HSE06 gives rhombohedral SnSi3O6 [R3] (R3 ordering, 54% unlike pairs) (remark: doubtful: it includes the strain energy of another functional's geometry) an E_rel (reference: R3 ordering, 46% unlike pairs) of -501.0 meV/atom.
r²SCAN gives tetragonal YTi4Rh5 [P4/mmm] a real permittivity ε′ at 633 nm of 3.6 and an Im(ε) at 633 nm of 17.